At the PET-MAD-S 1.6 (machine-learned potential) level, In₂GaAlAs₄ (Cm) shows a conventional cell volume of 816.0 Å³, a number of formula units Z of 4 and a volume per atom of 25.50 Å³. At the PBE level, beta-strontium disilicide (I4₁/amd) shows a conventional cell volume (Z = 4) of 276.0 Å³ and a volume per atom of 23.00 Å³. According to r2SCAN, MgZn4S5 (P3m1) has a conventional cell volume of 403.6 Å³ and a number of formula units Z of 2. According to HSE06, Sr₄HfTi₂O₁₀ (Cmce) has a conventional cell volume (68 atoms) of 888.8 Å³. According to PBEsol, NiPt₂I₉ (P321) has a conventional cell volume of 375.9 Å³, a number of atoms in the cell of 12 and a volume per atom of 31.33 Å³. According to PBEsol, Ta₂Pd (P4/nmm) has a conventional cell volume (Z = 2) of 99.55 Å³. According to vdW-DF, Nb₃S₄ (P6₃/m) has a conventional cell volume of 284.4 Å³ and a number of formula units Z of 2. According to HSE06, AgAuCuSbS₄ (P222) has a conventional cell volume of 240.3 Å³ and a number of formula units Z of 1. According to MACE-MPA-0 (machine-learned potential), Ti3WFe2 (P4/mmm) has a conventional cell volume of 84.57 Å³ and a number of atoms in the cell of 6. At the r2SCANh level, YCd₄O(BO₃)₃ (Cm) shows a conventional cell volume of 425.5 Å³, a number of formula units Z of 2 and a volume per atom of 11.82 Å³. According to r2SCAN, Ga₃Al₂N₂P₃ (Cm) has a conventional cell volume (20 atoms) of 321.1 Å³ and a volume per atom of 16.05 Å³. According to PBE+U, K₃Cu₂NiF₉ (P4/mmm) has a conventional cell volume of 203.7 Å³ and a number of atoms in the cell of 15. At the PBEsol level, Sc₈C₂BiPb₃ (Amm2) (remark: doubtful: it relaxed to a cell whose proportions differ from the given one's by over 8%) shows a conventional cell volume (28 atoms) of 590.1 Å³. At the r2SCAN level, SrLaAgS₂Se (Cmcm) shows a conventional cell volume of 634.6 Å³ and a number of formula units Z of 4. According to PBE, PtCoNiSi₆ (I4mm) has a conventional cell volume (Z = 2) of 253.1 Å³. At the GFN1-xTB (tight binding) level, W₃SeS₅ (Cm) (remark: doubtful: it relaxed to a cell whose proportions differ from the given one's by over 8%) shows a conventional cell volume (18 atoms) of 309.7 Å³. According to PBE, ordered Mg₀.₅Zn₂.₅As₂ (P4̄2m) has a conventional cell volume of 215.2 Å³ and a number of atoms in the cell of 10. According to PBEsol, Ti3NiSi8 (Cmmm) has a conventional cell volume (Z = 2) of 366.8 Å³. According to HSE06, caesium auride oxide (Cs₃AuO) (P6₃/mmc) has a conventional cell volume of 405.9 Å³, a number of atoms in the cell of 10 and a volume per atom of 40.59 Å³. According to LDA, Cs₂TeS₂ (Cmc2₁) has a conventional cell volume of 651.9 Å³, a number of formula units Z of 4 and a volume per atom of 32.59 Å³. At the PET-OMAD-S (machine-learned potential) level, half-Heusler ScAuSn (F4̄3m) shows a conventional cell volume (Z = 4) of 264.0 Å³. At the HSE06 level, Mo₆B₂Ge (P312) shows a conventional cell volume of 133.2 Å³ and a number of formula units Z of 1. According to rev-vdW-DF2, RuCuAl₂ (P4/mmm) has a conventional cell volume of 53.68 Å³, a number of formula units Z of 1 and a volume per atom of 13.42 Å³. According to rev-vdW-DF2, InB₂P₃ (Fmm2) has a conventional cell volume of 449.5 Å³, a number of formula units Z of 4 and a volume per atom of 18.73 Å³. At the PBE level, Ho₃Al₂ (P4₂/mnm) shows a conventional cell volume of 507.4 Å³ and a number of atoms in the cell of 20. According to PET-OMAD-S+D3(BJ) (machine-learned potential), C7H5As (Pc) has a conventional cell volume (Z = 2) of 301.6 Å³. According to r2SCAN+U, iron(III) oxyfluoride (FeOF) (P6̄m2) has a conventional cell volume of 36.96 Å³ and a number of formula units Z of 1. At the r2SCAN level, Rb₄CeO₄ (P1̄) shows a conventional cell volume (18 atoms) of 441.5 Å³. At the optB88-vdW level, HfTi₃N₄ (C2/m) shows a conventional cell volume of 162.3 Å³ and a number of formula units Z of 2. According to PW91, ordered Ge₀.₅Sn₀.₅O₂ (P6̄m2) has a conventional cell volume of 312.8 Å³ and a number of atoms in the cell of 12. At the r2SCAN+rVV10 level, SrIn₂P₂ (P6₃/mmc) shows a conventional cell volume of 260.6 Å³ and a number of atoms in the cell of 10. According to r2SCAN, KCu₃Se₂ (P3̄m1) has a conventional cell volume (6 atoms) of 152.4 Å³.